[r²SCAN+rVV10+SOC] Sr3PbO4 (space group Amm2), +4.5% biaxial strain in the (100) plane, other dimensions held: E(ε) − E(0) = 37.99 meV/atom, mean in-plane normal stress in the tension-positive convention = 6.775 GPa
[r²SCAN+rVV10] K2HgSnSe4 (space group I-42m, No. 121), -3% biaxial strain in the (001) plane: E(ε) − E(0) = 9.772 meV/atom, mean in-plane normal stress in the tension-positive convention = -1.917 GPa
[PET-OMat-S (machine-learned potential)] Rb2K2BeAsP (space group R3m), -3% uniaxial strain along [11-20], other dimensions held: E(ε) − E(0) = 2.916 meV/atom, σ_uniaxial (tensile > 0) = -0.873 GPa
[SevenNet-l3i5 (machine-learned potential)] Pb2TiBiSe6 (space group R-3, No. 148), -3% biaxial strain in the (0001) plane, other dimensions held: E(ε) − E(0) = 9.362 meV/atom, mean in-plane normal stress in the tension-positive convention = -1.999 GPa
[GGA-PBEsol] AlInGa2As3Sb (space group Amm2, No. 38), +3% biaxial strain in the (001) plane: E(ε) − E(0) = 12.10 meV/atom, mean in-plane normal stress in the tension-positive convention = 2.398 GPa
[SevenNet-l3i5 (machine-learned potential)] CuAgBiF8 (space group Cm, No. 8), -2.25% uniaxial strain along [100], other dimensions held: E(ε) − E(0) = 1.672 meV/atom, σ_uniaxial (tensile > 0) = -1.516 GPa
[r²SCAN] pyrochlore Lu2Ti2O7 (space group Fd-3m), +0.5% biaxial strain in the (001) plane: E(ε) − E(0) = 0.743 meV/atom, mean in-plane normal stress in the tension-positive convention = 2.081 GPa
[PET-OMat-S+D3(BJ) (machine-learned potential)] In3AlN3As (space group Pm, No. 6), +1.2% biaxial strain in the (100) plane: E(ε) − E(0) = 2.915 meV/atom, mean in-plane normal stress in the tension-positive convention = 2.359 GPa